DFT results

Y2RuPdC (space group P4/mmm)
functional: r²SCAN
electric field gradient Vzz at Pd: 7.91 ×10²¹ V/m²
EFG asymmetry parameter η at the Pd site: 0.00
absolute value of eQV_zz/h at the palladium nucleus: 126 MHz
maximum palladium nuclear quadrupole resonance (NQR) frequency: 37.9 MHz
electric field gradient Vzz at C: -3.45 ×10²¹ V/m²
EFG asymmetry parameter η at the C site: 0.00

KFe2Mo2O10H3 (space group C2/m)
functional: r²SCAN+U
electric field gradient Vzz at K: -1.72 ×10²¹ V/m²
EFG asymmetry parameter η at the K site: 0.92
absolute value of eQV_zz/h at the potassium nucleus: 2.50 MHz
maximum potassium nuclear quadrupole resonance (NQR) frequency: 1.42 MHz
electric field gradient Vzz at Fe: 17.0 ×10²¹ V/m²
EFG asymmetry parameter η at the Fe site: 0.47

Sc3Ag4Ge2 (space group P-62m)
functional: r²SCAN
electric field gradient Vzz at Sc: -1.30 ×10²¹ V/m²
EFG asymmetry parameter η at the Sc site: 0.23
absolute value of eQV_zz/h at the scandium nucleus: 6.93 MHz
maximum scandium nuclear quadrupole resonance (NQR) frequency: 1.48 MHz
electric field gradient Vzz at Ge: -6.93 ×10²¹ V/m²
EFG asymmetry parameter η at the Ge site: 0.00

Ti2CoPdCu2Al2 (space group P-4m2)
functional: r²SCAN
electric field gradient Vzz at Ti: -0.38 ×10²¹ V/m²
EFG asymmetry parameter η at the Ti site: 0.47
absolute value of eQV_zz/h at the titanium nucleus: 2.28 MHz
maximum titanium nuclear quadrupole resonance (NQR) frequency: 0.477 MHz
electric field gradient Vzz at Co: 0.24 ×10²¹ V/m²
EFG asymmetry parameter η at the Co site: 0.55